DFT (r2SCAN) gives GaIn$_4$Sb$_5$ in Imm2 a unit cell volume of 678.0 Å³ and a number of formula units Z of 2. PET-MAD-S 1.6 (machine-learned potential) predicts that SnMo$_5$ in Cmmm has a cell volume V (Z = 2) of 196.3 Å³ and a volume per atom of 16.36 Å³. r2SCAN+SOC gives BiAu in Fm$\bar{3}$m a cell volume (8 atoms) of 204.1 Å³. DFT (PBEsol) predicts that TaVS$_4$ in P2/c has a volume of the conventional unit cell of 208.9 Å³ and a number of formula units Z of 2. DFT (PBEsol) gives LiAlNb2O6 in Pmm2 a cell volume of 114.3 Å³ and a number of formula units Z of 1. DFT (PBEsol) gives CaRbI$_3$ in Pnma a volume of the conventional unit cell of 808.3 Å³ and a number of formula units Z of 4. DFT (LDA) predicts that graphite (C) in P63/mmc has a unit-cell volume of 33.27 Å³, a number of atoms in the cell of 4 and a volume per atom of 8.317 Å³. DFT (PBE) predicts that Cs2RbGdI6 in P31c has a cell volume V (20 atoms) of 1210 Å³. r2SCAN+rVV10 predicts that Sr$_2$Sb in I4/mmm has a unit cell volume (Z = 4) of 445.8 Å³ and a volume per atom of 37.15 Å³. DFT (r2SCAN) gives Ga$_3$Pd$_2$ in P$\bar{3}$m1 a cell volume (Z = 1) of 81.10 Å³. DFT (LDA) predicts that TlPtTiLi in F$\bar{4}$3m has a volume of the unit cell (16 atoms) of 248.3 Å³ and a volume per atom of 15.52 Å³. rev-vdW-DF2 gives TiHfS$_2$Se$_2$ in P2/m a unit-cell volume of 131.1 Å³ and a number of formula units Z of 1. hybrid DFT (HSE06) predicts that Zn$_3$SeTe$_2$ in C222 has a conventional cell volume (12 atoms) of 291.8 Å³. DFT (r2SCAN) predicts that Rb2BiF5 in Cmcm has a unit cell volume (32 atoms) of 616.3 Å³. DFT (PBE) predicts that GaSr2VO6 in P4/mmm has a unit cell volume (Z = 1) of 119.1 Å³. MS2 gives ErPdBi in F-43m a unit cell volume (12 atoms) of 285.0 Å³ and a volume per atom of 23.75 Å³. DFT (r2SCAN) gives TiPt in P2$_1$3 a unit cell volume (8 atoms) of 129.4 Å³. DFT (r2SCAN) gives Ir$_4$Mg$_2$SrSi$_4$ in I$\bar{4}$2m a unit cell volume (22 atoms) of 394.0 Å³. DFT (r2SCAN) predicts that PbBF$_5$ in Pmn2$_1$ has a volume of the conventional unit cell of 171.8 Å³, a number of atoms in the cell of 14 and a volume per atom of 12.27 Å³. PBE0 predicts that TlAg7Au8F32 in I422 has a conventional cell volume (96 atoms) of 1558 Å³. DFT (PBEsol) predicts that WNb$_4$Si$_5$ in R$\bar{3}$m has a unit cell volume (hexagonal axes, 30 atoms) of 489.9 Å³. SevenNet-0 (machine-learned potential) predicts that NiCoIrSi$_6$ in P3m1 has a cell volume of 125.6 Å³ and a number of atoms in the cell of 9. DFT (PBE) predicts that AuLaTe in P6$_3$/mmc has a cell volume V (Z = 2) of 170.2 Å³. r2SCAN+rVV10 gives thallium iodide in Cmcm a unit-cell volume of 305.6 Å³ and a number of atoms in the cell of 8.